Computed values

At the r²SCAN+rVV10 level, Pm-3m TmAu(110) on P-1 HfZrO4(001) [baddeleyite (001)] shows a shortest distance across of 2.10 Å and an interface dipole of -0.23 eV.

According to r²SCAN+rVV10, Cmcm YGe3(010) on Fm-3m Pd(100) has a shortest distance across of 2.55 Å and a contact potential of -0.0303 eV.

According to r²SCAN+rVV10, a ζ-Fe2N-type ditungsten carbide (010)/cubic boron arsenide (110) stack has a shortest distance across of 1.60 Å and an interface dipole of -0.56 eV.

According to r²SCAN+rVV10, a rhombohedral lanthanum aluminate (01$\bar{1}$2)/tetragonal bismuth oxyfluoride (001) stack has a shortest distance across of 2.37 Å.

At the r²SCAN+rVV10 level, a cubic Cu$_3$VS$_4$(100)/orthorhombic molybdenum trioxide (100) stack shows a shortest distance across of 1.91 Å.

At the r²SCAN+rVV10 level, a B2 NdCd(110)/monoclinic alumina(100) stack shows a shortest distance across of 2.69 Å and an interface dipole of 0.622 eV.

According to r²SCAN+rVV10, a hexagonal titanium(10$\bar{1}$1)/tetragonal Bi$_2$OS$_2$(001) stack has a shortest distance across of 2.29 Å.

According to r²SCAN+rVV10, a cubic calcium(100)/rhombohedral CaGa$_2$As$_2$(10$\bar{1}$4) stack has a shortest distance across of 2.95 Å and an interface dipole of -0.580 eV.

At the r²SCAN+rVV10 level, an orthorhombic scandium monosilicide (001)/rhombohedral Bi$_2$Te$_2$Se(0001) stack shows a shortest distance across of 2.94 Å.

According to r²SCAN+rVV10, an orthorhombic nickel monosilicide (111)/cubic zirconia(111) stack has a shortest distance across of 1.71 Å and an interface dipole of 0.62 eV.

According to r²SCAN+rVV10, a hexagonal AuSn(10$\bar{1}$1)/cubic lead sulfide (100) stack has a shortest distance across of 2.55 Å.

According to r²SCAN+rVV10, a cubic Cu$_3$VS$_4$(100)/zinc-blende boron nitride (110) stack has a shortest distance across of 1.92 Å.

According to r²SCAN+rVV10, P3221 SiO2(10-10) on R-3c Ga2O3(01-12) has a shortest distance across of 1.64 Å.

At the r²SCAN+rVV10 level, an α-Co$_2$Si(001)/cubic barium oxide (100) stack shows a shortest distance across of 1.79 Å and an interface dipole of 2.42 eV.

At the r²SCAN+rVV10 level, a trigonal Zr$_5$Te$_6$(11$\bar{2}$0)/rhombohedral GST124(0001) stack shows a shortest distance across of 2.86 Å and an interface dipole of -0.353 eV.

At the r²SCAN+rVV10 level, P6422 TaSi2(10-10) on F-43m InSb(110) shows a shortest distance across of 2.77 Å and an interface dipole of -0.46 eV.